DFT results

Within DFT (r2SCAN), Y12ScIn3 (P4/mmm) is found to have a per-atom electron population of the occupied Y(4d) states of 2.1, an occupied Y 4d band centre relative to E_F of -1.08 eV, a per-atom electron population of the occupied Sc(3d) states of 1.6, an occupied Sc 3d band centre relative to E_F of -0.66 eV, a per-atom electron population of the occupied In(5s) states of 1.2 and an occupied In 5s band centre relative to E_F of -5.63 eV.